{"formula": "HfTiNb2Si4", "sg": "Pmmm", "xc": "DFT (PBEsol)", "unit cell volume [Å³]": 124.2, "number of formula units Z": 1, "volume per atom [Å³]": 15.52}
{"formula": "Al5Ga3Ge4O20", "sg": "P1", "xc": "DFT (PBEsol)", "volume of the conventional unit cell [Å³]": 376.3, "number of formula units Z": 1}
{"formula": "SrRh6Sn3As", "sg": "P-6m2", "xc": "r2SCAN meta-GGA", "unit cell volume (11 atoms) [Å³]": 195.7}
{"formula": "KScTi2O6", "sg": "P4/mmm", "xc": "DFT (PBEsol)", "unit cell volume [Å³]": 112.6, "number of formula units Z": 1}
{"formula": "Sn3Se7", "sg": "P-3m1", "xc": "r²SCAN+rVV10", "unit-cell volume (10 atoms) [Å³]": 266.2, "volume per atom [Å³]": 26.62}
{"formula": "chalcopyrite zinc silicon phosphide", "sg": "I-42d", "xc": "MS0", "cell volume V [Å³]": 302.3, "number of formula units Z": 4}
{"formula": "C14H9ClN2O2", "sg": "P21", "xc": "r²SCAN+rVV10", "unit cell volume [Å³]": 572.3, "number of formula units Z": 2, "volume per atom [Å³]": 10.22}
{"formula": "pyrochlore bismuth pyrotitanate", "xc": "r2SCAN meta-GGA", "conventional cell volume (Z = 8) [Å³]": 1100, "volume per atom [Å³]": 12.50}